Calculated properties

formula & space group & system & functional & remark & result \\
\hline
huntite-type samarium ferroborate & - & (11-23) surface plane, a half-occupied layer of O termination above a half-occupied layer of Fe, B, 2 O, a half-occupied layer of O, O, a half-occupied layer of B, Fe, 2 O, 2 O, B (out of BO) and 2 Fe, from the bulk band edges & DFT-HSE06 & 4f levels left out & surface electron affinity 4.15 eV \\
NaGeH & P21/m & on the lattice of NaSnH & DFT-r2SCAN & - & lowest optical phonon at the zone centre (negative if imaginary) 60.71 cm⁻¹ \\
Na2Cd(SO4)2·2H2O & P2_1/c, monoclinic & - & DFT-r2SCAN & - & field gradient Vzz (Na) -1.10 ×10²¹ V/m²; field gradient's asymmetry (Na) 0.25; quadrupole coupling size (Na) 2.76 MHz; highest NQR line (Na) 1.40 MHz; field gradient Vzz (Cd) -5.16 ×10²¹ V/m²; field gradient's asymmetry (Cd) 0.49 \\
ZnBiO3 & R3, rhombohedral & hole carriers & r2SCAN + spin-orbit coupling & The undoped crystal's own electrons and holes change the coefficient by 10 μV/K or more up to 10¹⁸ per cm³ at 600 K and up to 10¹⁹ at 900 K, and the second set's often at heavier doping and lower temperature too. Those values, of which some even have their sign reversed, hang on the gap, and on giving electrons and holes the same relaxation time. r2SCAN usually makes a gap too narrow. HSE06 gives these bands a gap of 1.46 eV & Seebeck coefficient at 600 K (doping 1e+18 per cm³) 706 μV/K; Seebeck coefficient at 600 K (doping 1e+19 per cm³) 575 μV/K; Seebeck coefficient at 600 K (doping 1e+20 per cm³) 377 μV/K; Seebeck coefficient at 600 K (doping 1e+21 per cm³) 179 μV/K \\
Ag3Sr4Li & Pmm2, orthorhombic & - & DFT-r2SCAN & - & colour CIELAB (L*) 85; colour CIELAB (a*) 2; colour CIELAB (b*) 4; colour CIELAB (C*) 5 \\
InScZnTe3 & P2_1/m, monoclinic & - & r2SCAN+rVV10 & - & field gradient Vzz (Zn) -2.04 ×10²¹ V/m²; field gradient's asymmetry (Zn) 0.37; quadrupole coupling size (Zn) 6.02 MHz; highest NQR line (Zn) 1.76 MHz; field gradient Vzz (Sc) 0.91 ×10²¹ V/m²; field gradient's asymmetry (Sc) 0.57 \\
RuNi2Sc4 & R-3m, rhombohedral & - & DFT-r2SCAN & - & wavelength (dip in reflectance) 600 nm; reflectance (dip in reflectance) 38 % \\
ZnAuAgZr & F-43m, cubic & - & DFT-r2SCAN & - & unscreened plasma energy of free electrons 4.26 eV; lowest plasmon 12.90 eV; interband onset 0.40 eV; plasmonic quality −ε1/ε2 at 633 nm 0.04; sunlight absorbed by an opaque piece 47 %; daylight through a 10 nm film 33 % \\
RuFe2Sr3O9 & P-3m1, trigonal & - & DFT-HSE06 & - & theoretical gap of one spin 2.80 eV \\
Pt2Ca3Ge2 & Pbcm, orthorhombic & - & DFT-r2SCAN & - & electrons per atom (filled shells, Pt 5d) 9.2; band centre from the Fermi level (filled shells, Pt 5d) -3.71 eV; electrons per atom (filled shells, Ge 4s) 1.6; band centre from the Fermi level (filled shells, Ge 4s) -8.83 eV; electrons per atom (filled shells, Ge 4p) 3.7; band centre from the Fermi level (filled shells, Ge 4p) -2.75 eV \\
Ca2MgZn7 & P-4m2 & - & DFT-r2SCAN & - & width of hyperbolic range 0.00 eV; mean interband ε2 from 800 to 2500 nm 26 \\
CuRb5As2 & P6_3/mmc, hexagonal & - & DFT-r2SCAN & - & r2SCAN gap without the coupling 0.36 eV \\